Calculated properties

Sc2Mg3Cu2 (space group Cmmm) by r²SCAN -> hull distance 11 meV atom⁻¹, atomization energy per atom 3.15 eV/atom, DOS(EF) 0.63 per eV per atom, γ_band 10.36 mJ/(mol K²), ρ_calc 3.49 g/cm^3
SrBiO3 (space group R-3c) by r²SCAN -> hull distance 48 meV atom⁻¹, atomization energy per atom 4.47 eV/atom, DOS(EF) 0.18 per eV per atom, γ_band 2.15 mJ/(mol K²), ρ_calc 7.32 g/cm^3, ΔHf (incl. SOC) -1.849 eV/atom
WC-type NbN (space group P-6m2), -2% biaxial strain in the (10-10) plane by PBEsol+DMFT -> electronic specific heat coefficient 0.420 mJ/(mol K²) [expt.: unstrained NbN (phase not stated): Sommerfeld coefficient = 2.6 mJ/(mol K²) (low-temperature specific heat)]
Eu2IrLiO6 (space group P2_1/c) by r²SCAN -> hull distance 0.0 meV atom⁻¹, atomization energy per atom 5.29 eV/atom, DOS(EF) 0.68 per eV per atom, γ_band 16.0 mJ/(mol K²), ρ_calc 8.45 g/cm^3, ΔHf (incl. SOC) -2.296 eV/atom
Al2Cu2HfPd2Zr (space group P-4m2) by r²SCAN -> hull distance 18 meV atom⁻¹, atomization energy per atom 5.01 eV/atom, DOS(EF) 0.36 per eV per atom, γ_band 6.80 mJ/(mol K²), ρ_calc 8.79 g/cm^3, ΔHf (incl. SOC) -0.611 eV/atom
AlSSi (space group R-3m) by r²SCAN+rVV10 -> molar heat capacity at constant volume at 50 K 9.6 J/(mol K), molar heat capacity at constant volume at 100 K 27.0 J/(mol K), molar heat capacity at constant volume at 200 K 51.3 J/(mol K), molar heat capacity at constant volume at 298 K 61.8 J/(mol K), molar heat capacity at constant volume at 600 K 71.1 J/(mol K), molar heat capacity at constant volume at 1000 K 73.5 J/(mol K)
Cl6KMo2O2 (space group C2/m) by r²SCAN+U+rVV10 -> hull distance 23 meV atom⁻¹, DOS(EF) 0.20 per eV per atom, γ_band 5.2 mJ/(mol K²), ρ_calc 3.30 g/cm^3
IrMgTb4 (space group F-43m) by r²SCAN (remark: 4f levels left out) -> hull distance 0.0 meV atom⁻¹, DOS(EF) 0.77 per eV per atom, γ_band 10.92 mJ/(mol K²), ρ_calc 8.73 g/cm^3, ΔHf (incl. SOC) -0.485 eV/atom
CuInRhZr (space group F-43m) by r²SCAN -> hull distance 48 meV atom⁻¹, atomization energy per atom 4.87 eV/atom, DOS(EF) 0.65 per eV per atom, γ_band 6.16 mJ/(mol K²), ρ_calc 9.22 g/cm^3
Cu3YZn2 (space group Cmmm) by r²SCAN -> hull distance 0.0 meV atom⁻¹, atomization energy per atom 3.42 eV/atom, DOS(EF) 0.53 per eV per atom, γ_band 7.56 mJ/(mol K²), ρ_calc 7.44 g/cm^3
YTi3 (space group Cmcm) by PBEsol+DMFT -> electronic specific heat coefficient 9.824 mJ/(mol K²)
B6Co12Sc (space group R-3m) by r²SCAN -> hull distance 66 meV atom⁻¹, atomization energy per atom 5.36 eV/atom, DOS(EF) 0.68 per eV per atom, γ_band 30.6 mJ/(mol K²), ρ_calc 7.45 g/cm^3
Cu2Ni2InSb (space group P-4m2), 2 + 2 superlattice by PBEsol+DMFT -> electronic specific heat coefficient 13.824 mJ/(mol K²)
C6Ti5W (space group C2/m) by r²SCAN -> hull distance 0.0 meV atom⁻¹, atomization energy per atom 7.29 eV/atom, DOS(EF) 0.28 per eV per atom, γ_band 8.0 mJ/(mol K²), ρ_calc 6.77 g/cm^3, ΔHf (incl. SOC) -0.865 eV/atom
Cr2O6V (space group P4_2/mnm) by r²SCAN+U -> hull distance 39 meV atom⁻¹, DOS(EF) 0.16 per eV per atom, γ_band 3.42 mJ/(mol K²), ρ_calc 4.81 g/cm^3
YSc2RhAl3Si2 (space group Amm2) by r²SCAN -> hull distance 8 meV atom⁻¹, atomization energy per atom 5.09 eV/atom, DOS(EF) 0.29 per eV per atom, γ_band 6.21 mJ/(mol K²), ρ_calc 4.36 g/cm^3